intermetallic TiIr2Be in Fm-3m by r2SCAN meta-GGA => Ti 3d orbital occupancy per atom 2.8, centre of gravity of the occupied Ti 3d states with respect to the Fermi energy -3.91 eV, Ir 5d orbital occupancy per atom 7.9, centre of gravity of the occupied Ir 5d states with respect to the Fermi energy -4.12 eV
intermetallic Cu3Ag in Pmma by r2SCAN meta-GGA => Cu 3d orbital occupancy per atom 9.8, centre of gravity of the occupied Cu 3d states with respect to the Fermi energy -2.83 eV, Ag 4d orbital occupancy per atom 9.8, centre of gravity of the occupied Ag 4d states with respect to the Fermi energy -5.33 eV
Ti2Ni2Ga in P4/mbm by r2SCAN meta-GGA => Ga 4p orbital occupancy per atom 2.6, centre of gravity of the occupied Ga 4p states with respect to the Fermi energy -3.19 eV
Sr3Rh4Zn4 in I-43m by r2SCAN meta-GGA => Rh 4d orbital occupancy per atom 8.8, centre of gravity of the occupied Rh 4d states with respect to the Fermi energy -1.83 eV, Zn 3d orbital occupancy per atom 10, centre of gravity of the occupied Zn 3d states with respect to the Fermi energy -6.82 eV
rhodium platinum germanide (RhPtGe4) in C2/c by r2SCAN meta-GGA => Rh 4d orbital occupancy per atom 8.4, centre of gravity of the occupied Rh 4d states with respect to the Fermi energy -2.99 eV, Pt 5d orbital occupancy per atom 8.9, centre of gravity of the occupied Pt 5d states with respect to the Fermi energy -4.03 eV, Ge 4s orbital occupancy per atom 1.5, centre of gravity of the occupied Ge 4s states with respect to the Fermi energy -8.34 eV
PuCm2O6 in P-3m1 by r2SCAN+U => Pu 6d orbital occupancy per atom 1.4, centre of gravity of the occupied Pu 6d states with respect to the Fermi energy -4.22 eV, Pu 5f orbital occupancy per atom 4.7, centre of gravity of the occupied Pu 5f states with respect to the Fermi energy -2.06 eV, Cm 6d orbital occupancy per atom 1.2, Cm 6d band centre vs. E_F (occupied states) -3.62 eV
intermetallic Nb3Ni2 in I4/mmm by r2SCAN meta-GGA => Nb 4d orbital occupancy per atom 4.3, centre of gravity of the occupied Nb 4d states with respect to the Fermi energy -2.21 eV, Ni 3d orbital occupancy per atom 8.8, centre of gravity of the occupied Ni 3d states with respect to the Fermi energy -2.09 eV
Tl2BrCl in Fm-3m by r2SCAN+rVV10 => Tl 6s orbital occupancy per atom 1.9, band center ε_6s − E_VBM of occupied Tl states -3.79 eV, Tl 6p orbital occupancy per atom 0.8, Br 4p orbital occupancy per atom 5.3, band center ε_4p − E_VBM of occupied Br states -1.85 eV, Cl 3p orbital occupancy per atom 5.5
intermetallic Nb2Mn3Pt in R-3m by r2SCAN meta-GGA => Nb 4d orbital occupancy per atom 4.4, centre of gravity of the occupied Nb 4d states with respect to the Fermi energy -1.91 eV, Mn 3d orbital occupancy per atom 5.6, centre of gravity of the occupied Mn 3d states with respect to the Fermi energy -2.93 eV, Pt 5d orbital occupancy per atom 8.8, centre of gravity of the occupied Pt 5d states with respect to the Fermi energy -4.62 eV
Cs2NaCeF6 in Fm-3m by r2SCAN+U => Cs 5p orbital occupancy per atom 5.9, band center ε_5p − E_VBM of occupied Cs states -9.17 eV, Ce 5d orbital occupancy per atom 1.0, band center ε_5d − E_VBM of occupied Ce states -6.01 eV, Ce 4f orbital occupancy per atom 1.2, band center ε_4f − E_VBM of occupied Ce states -0.54 eV
aluminate sodalite Sr4Al6O12S by r2SCAN meta-GGA => Al 3p orbital occupancy per atom 0.7, band center ε_3p − E_VBM of occupied Al states -3.38 eV, O 2p orbital occupancy per atom 5.3, band center ε_2p − E_VBM of occupied O states -2.46 eV, S 3p orbital occupancy per atom 5.4, band center ε_3p − E_VBM of occupied S states -0.03 eV
yttrium rhenium carbide (Y2ReC2) in Pnma by r2SCAN meta-GGA => Y 4d orbital occupancy per atom 2.0, Re 5d orbital occupancy per atom 5.7, centre of gravity of the occupied Re 5d states with respect to the Fermi energy -3.27 eV, C 2p orbital occupancy per atom 3.3, centre of gravity of the occupied C 2p states with respect to the Fermi energy -3.43 eV
barium cobalt nickel phosphide (BaCoNiP2) in I-4m2 by r2SCAN meta-GGA => Ba 5p orbital occupancy per atom 6.0, centre of gravity of the occupied Ba 5p states with respect to the Fermi energy -13.87 eV, Co 3d orbital occupancy per atom 7.9, centre of gravity of the occupied Co 3d states with respect to the Fermi energy -2.69 eV, Ni 3d orbital occupancy per atom 8.9, centre of gravity of the occupied Ni 3d states with respect to the Fermi energy -2.68 eV
BaSn2Bi in Cm by r2SCAN+rVV10 => Ba 5p orbital occupancy per atom 6.0, centre of gravity of the occupied Ba 5p states with respect to the Fermi energy -13.88 eV, Sn 5s orbital occupancy per atom 1.7, centre of gravity of the occupied Sn 5s states with respect to the Fermi energy -6.83 eV, Sn 5p orbital occupancy per atom 2.7, centre of gravity of the occupied Sn 5p states with respect to the Fermi energy -2.59 eV
intermetallic Ti2WSn in P4/mmm by r2SCAN meta-GGA => Ti 3d orbital occupancy per atom 3.0, centre of gravity of the occupied Ti 3d states with respect to the Fermi energy -1.79 eV, W 5d orbital occupancy per atom 5.1, centre of gravity of the occupied W 5d states with respect to the Fermi energy -1.88 eV, Sn 5s orbital occupancy per atom 1.3, centre of gravity of the occupied Sn 5s states with respect to the Fermi energy -8.70 eV
orthorhombic Cs2MoO4 by r2SCAN meta-GGA => Cs 5p orbital occupancy per atom 5.9, band center ε_5p − E_VBM of occupied Cs states -5.84 eV, Mo 4d orbital occupancy per atom 3.5, band center ε_4d − E_VBM of occupied Mo states -2.80 eV, O 2p orbital occupancy per atom 4.9, band center ε_2p − E_VBM of occupied O states -1.15 eV